[DFT-HSE06] Zn2Si2SbAs3 (space group C2), Sb-site vacancy: trap level E_t − E_v (0/−1) = 0.40 eV, trap depth E_c − E_t (0/−1) = 0.98 eV
[DFT-r2SCAN] RbAg2H2F (space group I4/mmm): lowest optical-branch frequency at the BZ center (negative for an imaginary mode) = -660.7 cm-1